{"formula": "GeTcO4", "sg": "C2/m", "xc": "r²SCAN", "ΔHf [eV/atom]": -1.72}
{"formula": "monoclinic Zr3TiMo2N6", "sg": "No. 12", "xc": "MACE-MPA-0 (machine-learned potential)", "ΔHf [eV/atom]": -1.04}